DFT-r2SCAN gives Y2AgCuO4 [C2/m] a total magnetic moment of 0.00 μB/formula unit.

DFT (LDA) predicts that CoPtNi [Imm2] has a total magnetic moment of 2.70 μB/formula unit.